Computed values

Compound	Space group	Functional	States at the Fermi level [per eV per atom]
NiTiZn₂	I4/mmm	r2SCAN	0.45
PbS₂Tl₂	P3̄m1	r2SCAN+rVV10	0.008
Sr3Mg4Ag4	Immm	r2SCAN	0.50
Pt₅SbY	P4/mmm	r2SCAN	0.15
AcBaMnO₄	I4mm	r2SCAN+U	0.13
AlFeY	Imma	r2SCAN	0.55
BaPdZn₆	P4/mmm	r2SCAN	0.46
AcCu₃F₁₂Rb₂	R3̄m	r2SCAN	0.043
Pd₄PtY₅	P4/mmm	r2SCAN	0.54
AuBa₂Zn₇	P4̄m2	r2SCAN	0.61
BaAg2InSn	Imm2	r2SCAN	0.45
BaGeP	Pmma	r2SCAN+rVV10	0.35
NiPt	P4/nmm	r2SCAN	0.83
Pt₆SnTe₂	I4mm	r2SCAN	0.32
Ba3Pt2Sn4	C2/m	r2SCAN	0.56
CrPt₂Rh	P4/mmm	r2SCAN	1.14
CuGaMg₃PtY₃	P6̄	r2SCAN	0.82
Co₄Ge₂La	P4₂/mnm	r2SCAN	0.61
MgNi₆Y₁₂	Im3̄	r2SCAN	1.20
Co₃Ni₂Y	P6/mmm	r2SCAN	0.90
LaIr3Al5	Pnma	r2SCAN	0.42
Cu₁₂Ge₃Si	P4/mmm	r2SCAN	0.31
Zr3Cu3C	Fd-3m	r2SCAN	0.63
Ba₂GePt₆Sn	C2/m	r2SCAN	0.27
CoGe₂MnY	I4̄m2	r2SCAN	0.12
CuHfRh₂	Fm3̄m	r2SCAN	0.70
In₂Se	Cmcm	r2SCAN+rVV10	0.21
NbPRh	P6̄2m	r2SCAN	0.47
CaPd4As2	Cmmm	r2SCAN	0.39
HfMgRh₄Sc₂	R3̄m	r2SCAN	0.23
Ga₁₁PdSr	C2/m	r2SCAN	0.30
PdSb₂Y₂	P6₃mc	r2SCAN+rVV10	0.085